Computed values

1. monoclinic PbCdOCl2 [P21/c]: PBEsol unit cell volume (Z = 4) 446.4 Å³, volume per atom 22.32 Å³
2. monoclinic SnSi5C6 [C2]: SevenNet-0 (machine-learned potential) unit cell volume (24 atoms) 273.1 Å³
3. rhombohedral ScRhO3 [R-3]: r2SCAN volume of the conventional unit cell (hexagonal axes, Z = 6) 334.2 Å³
4. tetragonal SrPt2Cd4 [P42/mnm]: r2SCAN volume of the unit cell 307.0 Å³, number of formula units Z 2
5. monoclinic LiMoO2 [C2/c]: r2SCAN unit cell volume 145.9 Å³, number of formula units Z 4
6. rhombohedral Cd2SSe [R-3m]: PBE unit cell volume (hexagonal axes) 264.6 Å³, number of atoms in the cell 12
7. ZrTi5N4 [C2/m]: r2SCAN volume of the conventional unit cell 238.0 Å³, number of atoms in the cell 20
8. BaSrBe2Cl8 [R-3]: r²SCAN+rVV10 unit-cell volume (hexagonal axes, 36 atoms) 870.8 Å³, volume per atom 24.19 Å³
9. U2BiN2 [I4/mmm]: r2SCAN cell volume (10 atoms) 194.1 Å³
10. cubic Ti4Co16Cu3Ni [P-43m]: r2SCAN (remark: doubtful) unit cell volume 286.6 Å³, number of formula units Z 1, volume per atom 11.94 Å³
11. trigonal SmAgSe2 [P3m1]: r²SCAN+rVV10 volume of the unit cell 107.5 Å³, number of formula units Z 1
12. Ge3Sn [P3m1]: MACE-MPA-0 (machine-learned potential) conventional cell volume 209.3 Å³, number of formula units Z 2